DFT results

HSE06 hybrid DFT run on Nb₃VC₂N₂ (#156) finished: conventional cell volume = 83.54 Å³, number of atoms in the cell = 8, volume per atom = 10.44 Å³
DFT (PBEsol) run on CdSiO₃ (#8) finished: conventional cell volume = 220.7 Å³, number of formula units Z = 4
PET-MAD-S 1.6+D3(BJ) (machine-learned potential) run on AlGaInAs₃ (#156) finished: conventional cell volume (Z = 1) = 145.8 Å³
SevenNet-0 (machine-learned potential) run on ordered Ba₀.₅Ca₀.₅Zr₀.₅Ti₀.₅O₃ (#99) finished: conventional cell volume (10 atoms) = 143.9 Å³
MACE-MPA-0+D3(BJ) (machine-learned potential) run on NbLuO₄ (#13) finished: conventional cell volume (Z = 2) = 141.7 Å³, volume per atom = 11.81 Å³
HSE06 hybrid DFT run on Cd5Zn2Te7 (R3m) finished: conventional cell volume (hexagonal axes) = 1406 Å³, number of atoms in the cell = 42
DFT (PBEsol) run on Hf₃Ge₃N₈ (#166) finished: conventional cell volume (hexagonal axes) = 488.3 Å³, number of formula units Z = 3
r²SCAN+U run on V₂FeO₆ (#15) finished: conventional cell volume (36 atoms) = 490.7 Å³
DFT (PBEsol) run on AlNiCu₂Te₄ (#121) finished: conventional cell volume = 400.5 Å³, number of formula units Z = 2, volume per atom = 25.03 Å³
DFT (PBE) run on ZnAgMg₂ (#225) finished: conventional cell volume (16 atoms) = 292.6 Å³
HSE06+D3 run on HgTeSe₂ (#4) finished: conventional cell volume (Z = 2) = 217.8 Å³
r2SCAN meta-GGA run on ZrInS₂ (#164) finished: conventional cell volume (4 atoms) = 93.40 Å³, volume per atom = 23.35 Å³
MACE-MPA-0 (machine-learned potential) run on TaSnO₃ (#5) finished: conventional cell volume (20 atoms) = 354.8 Å³, volume per atom = 17.74 Å³
DFT-LDA run on antifluorite Mg2Sn (Fm-3m) finished: conventional cell volume = 296.4 Å³, number of atoms in the cell = 12
DFT (PBEsol) run on Ag₃Au₂ (#12) finished: conventional cell volume (Z = 2) = 167.7 Å³
r2SCAN meta-GGA run on Ni₅Fe₇ (#65) finished: conventional cell volume = 274.1 Å³, number of atoms in the cell = 24
r2SCAN meta-GGA run on TeO2 (P3221) finished: conventional cell volume (Z = 3) = 141.9 Å³
SevenNet-l3i5 (machine-learned potential) run on ordered Sn₀.₄Si₀.₁Ge₀.₅ (#44) finished: conventional cell volume = 551.0 Å³, number of atoms in the cell = 20, volume per atom = 27.55 Å³
r2SCAN meta-GGA run on Hf₃N₄ (#13) finished: conventional cell volume = 184.4 Å³, number of atoms in the cell = 14, volume per atom = 13.17 Å³
r2SCAN meta-GGA run on W₄Ti₁₄B₄C₁₇ (#164) finished: conventional cell volume (Z = 1) = 386.5 Å³, volume per atom = 9.910 Å³
HSE06 hybrid DFT run on Hf₂N₂S (#164) finished: conventional cell volume (Z = 1) = 71.10 Å³
GFN1-xTB (tight binding) run on W2Mo2S3Se5 (P3m1) finished: conventional cell volume = 221.2 Å³, number of formula units Z = 1, volume per atom = 18.43 Å³
HSE06 hybrid DFT run on CaAgSbO4 (I-4) finished: conventional cell volume (Z = 2) = 281.0 Å³, volume per atom = 20.07 Å³
r²SCAN+rVV10 run on Ni2Zr(CN2)N2 (R-3m) finished: conventional cell volume (hexagonal axes) = 282.2 Å³, number of atoms in the cell = 24
r2SCAN meta-GGA run on BiHf (#194) finished: conventional cell volume = 208.4 Å³, number of formula units Z = 4
r2SCAN meta-GGA run on Ca2Zn6Ge3 (P-62m) finished: conventional cell volume = 204.9 Å³, number of formula units Z = 1
DFT (PBEsol) run on Sn₂Rh₃Tb (#164) finished: conventional cell volume (Z = 1) = 105.9 Å³, volume per atom = 17.65 Å³
r2SCAN meta-GGA run on Zn₈Ag₉Sr₂ (#166) finished: conventional cell volume (hexagonal axes) = 1056 Å³, number of formula units Z = 3, volume per atom = 18.52 Å³
TPSS run on AuPtCa₂ (#225) finished: conventional cell volume = 356.8 Å³, number of formula units Z = 4
LAK run on SrCaSc2P2O2 (Pm) finished: conventional cell volume (8 atoms) = 185.5 Å³
DFT (PBEsol) run on Ga2B2As3Sb (P1) finished: conventional cell volume (Z = 1) = 151.5 Å³
r²SCAN+rVV10 run on RbTlAgBr6 (C2) finished: conventional cell volume (Z = 2) = 632.0 Å³